Q: What does PBEsol give for a (111)-oriented film of MgZr3 (~10 Å thick, outermost Mg replaced by Sc)?
A: The mean nearest-neighbour distance is 2.985 Å, the geometric thickness (center to center of the outermost atoms) is 8.236 Å and the dNN between a substituted site and the rest of the film is 3.159 Å.

Q: What does r2SCAN+rVV10 with independent particles and HSE06's gap, at long wavelengths give for CsInBr3 (Fm-3m) (gap: HSE06, wavelength: 589, thickness: 500)?
A: The n(0) (IPA) is 2.29 and the Δn(ω→0) in the IPA is 0.000.

Q: What does r2SCAN give for rhodium dioxide (Pa-3)?
A: The max. atomic moment is 0.34 μ_B, the spontaneous magnetization is 0.33 T, the magnitude of the spin polarisation P at the Fermi energy is 30 % and the energy gain of the FM state over the most stable alternative spin configuration is 15.9 meV per magnetic atom.

Q: What does r2SCAN+rVV10 give for NiMn2Cr2Se6 (P-3m1)?
A: The volumetric mass density is 5.82 g/cm³, the cohesive energy Ec is 3.96 eV atom⁻¹ and the electronic DOS g(EF) is 0.121 per eV per atom.